Calculated properties

Task: estimate the DFT-PBEsol result for BeTe₂Zn [Pna2₁].
Answer: conventional cell volume 396.0 Å³ and number of formula units Z 4

Task: estimate the r²SCAN+rVV10 result for GeNbTe₄Ti [P1].
Answer: conventional cell volume 369.5 Å³ and number of atoms in the cell 14

Task: estimate the PET-OMat-S (machine-learned potential) result for LaMo2SiGeC [P4mm].
Answer: conventional cell volume 100.7 Å³ and number of atoms in the cell 6

Task: estimate the r²SCAN+D3(BJ) result for Re₂Se₃Te [P6̄m2] (remark: doubtful).
Answer: conventional cell volume 261.5 Å³, number of atoms in the cell 12 and volume per atom 21.79 Å³

Task: estimate the MACE-MPA-0 (machine-learned potential) result for ScTaIr6B [F-43m].
Answer: conventional cell volume (Z = 4) 516.6 Å³

Q: What does PET-OMat-S (machine-learned potential) give for Ag₃Ni₂ [R3̄m]?
A: The conventional cell volume (hexagonal axes, 15 atoms) is 223.6 Å³ and the volume per atom is 14.91 Å³.

Q: What does DFT-PBEsol give for Ba₂S₃Sr [P3̄m1]?
A: The conventional cell volume (6 atoms) is 180.4 Å³.

Task: estimate the DFT (LDA) result for CoGe₄Ni [R3̄m].
Answer: conventional cell volume (hexagonal axes) 258.2 Å³, number of atoms in the cell 18 and volume per atom 14.34 Å³

Q: What does DFT-PBEsol give for Hf₂O₈SiSn [P1̄]?
A: The conventional cell volume is 134.1 Å³ and the number of formula units Z is 1.

Q: What does DFT (LDA) give for B3 MgO?
A: The conventional cell volume is 94.26 Å³ and the number of formula units Z is 4.

Task: estimate the DFT-r2SCAN result for Pb4CdTe5 [Immm].
Answer: conventional cell volume (Z = 2) 670.8 Å³ and volume per atom 33.54 Å³

Task: estimate the vdW-DF-cx result for Sm(OH)S·H₂O [Cm].
Answer: conventional cell volume 174.3 Å³ and number of atoms in the cell 14

Task: estimate the DFT-r2SCAN result for Ca₂S₄Sn [Cmmm].
Answer: conventional cell volume (Z = 2) 354.2 Å³

Q: What does r²SCAN+SOC give for CNbTi [P3m1]?
A: The conventional cell volume (3 atoms) is 40.61 Å³.

Q: What does HSE06+D3 give for F₄Si [C2/c]?
A: The conventional cell volume is 302.3 Å³ and the number of atoms in the cell is 20.

Q: What does PET-OMat-S (machine-learned potential) give for HfNb2C3 [Immm]?
A: The conventional cell volume is 141.1 Å³, the number of atoms in the cell is 12 and the volume per atom is 11.76 Å³.